Li₅NpS₆ (C2/m) by r2SCAN → unit cell volume (24 atoms) 427.2 Å³
Ca₂Co₂O₅ (P4/mmm) by r2SCAN (remark: not the ground state) → unit cell volume (Z = 1) 101.1 Å³, volume per atom 11.24 Å³
Ge₁₀Si₅Sn (Imm2) by PBE → conventional cell volume 748.1 Å³, number of formula units Z 2
ordered Zr₂Se₀.₂₅S₀.₇₅ (Imm2) by PET-MAD-S 1.6 (machine-learned potential) → unit cell volume (24 atoms) 500.5 Å³
GeNiS₃ (C2/m) by r2SCAN+rVV10 → unit cell volume 404.0 Å³, number of atoms in the cell 20
NiCN₂ (nickel carbodiimide) (P-6m2) by optPBE-vdW → unit cell volume 79.89 Å³, number of formula units Z 2
cubic Laves phase Ir₂La by MACE-MPA-0 (a learned potential that was trained on PBE), at its own relaxed structure and not DFT's → cell volume V 465.8 Å³, number of formula units Z 8, volume per atom 19.41 Å³
As₂Na₂OTi₂ (I4/mmm) by r2SCAN → unit cell volume 251.6 Å³, number of formula units Z 2
AgCoCuSn (F-43m) by PBE → volume of the unit cell 248.0 Å³, number of formula units Z 4
Mg3CdS4 (P-43m) by HSE06 → unit cell volume 186.6 Å³, number of formula units Z 1
LiSr2TaO5 (Imma) by HSEsol → conventional cell volume (36 atoms) 473.8 Å³
LiZnP (F-43m) by WC → conventional cell volume 184.3 Å³, number of atoms in the cell 12, volume per atom 15.36 Å³
NbO₆Pb₂Sn (R3m) by HSE03 → cell volume V (hexagonal axes) 441.1 Å³, number of atoms in the cell 30
As₅BiGa₉Ge₂Si (C2) by r2SCAN → unit-cell volume (72 atoms) 1701 Å³
CoCu (P-6m2) by PBEsol → conventional cell volume 21.80 Å³, number of formula units Z 1
ordered Mg₀.₅Hg₀.₅O (R-3m) by HSE06 → cell volume (hexagonal axes) 161.2 Å³, number of atoms in the cell 12
Co3Ge2Si (P-6) by r2SCAN → unit-cell volume 78.36 Å³, number of formula units Z 1
CsScSe₂ (C2/c) by r2SCAN+rVV10 → unit cell volume (16 atoms) 597.9 Å³
GaAlSb2 (Pmc21) by r2SCAN → volume of the unit cell 233.3 Å³, number of atoms in the cell 8
PtP2O7 (P21/c) by r2SCAN → unit cell volume 488.4 Å³, number of formula units Z 4
C49 titanium disilicide (Cmcm) by PET-OMat-S (machine-learned potential) → unit cell volume 172.7 Å³, number of formula units Z 4
beta-copper aluminum oxide by r2SCAN → unit cell volume (Z = 4) 175.8 Å³, volume per atom 10.99 Å³
SrRh2Si (Pmmn) by r2SCAN → cell volume V (8 atoms) 156.6 Å³, volume per atom 19.58 Å³
CNTiW (R3m) by PBE → volume of the conventional unit cell (hexagonal axes) 122.1 Å³, number of atoms in the cell 12, volume per atom 10.18 Å³
AgCs₂I (R3m) by HSE06 → cell volume V (hexagonal axes) 719.9 Å³, number of atoms in the cell 12
WGe (P4/nmm) by HSE06 → volume of the unit cell 60.38 Å³, number of atoms in the cell 4
BaIr2Sb2 (I4/mmm) by r2SCAN → unit cell volume 250.1 Å³, number of atoms in the cell 10
B₂F₁₂Hg₃ (P-1) by HSE06+D3 → volume of the unit cell (Z = 1) 248.9 Å³
AlPt₂Y (P6₃/mmc) by PBEsol → volume of the unit cell 145.8 Å³, number of formula units Z 2
Al₃As₃Ga₄Sb₄ (R3m) by r2SCAN → unit-cell volume (hexagonal axes) 1106 Å³, number of formula units Z 3
Na₂BeO₂ (sodium beryllate) (Fmmm) by r2SCAN → cell volume V 852.8 Å³, number of atoms in the cell 80
HgSe₇Sn₃ (R-3) by r2SCAN+rVV10 → unit cell volume (hexagonal axes) 1757 Å³, number of atoms in the cell 66